Calculated properties

AFQMC on cohesion (against r²SCAN) predicts that NaLiCdO2 (#156) has an auxiliary-field quantum Monte Carlo correction to the cohesive energy of 0.01 eV per atom.

AFQMC on cohesion (against r²SCAN) predicts that InAl(BO3)2 (#148) has an auxiliary-field quantum Monte Carlo correction to the cohesive energy of -0.02 eV per atom.

AFQMC on cohesion (against r²SCAN) gives SrZrNSF (P4/nmm) an auxiliary-field quantum Monte Carlo correction to the cohesive energy of 0.07 eV per atom.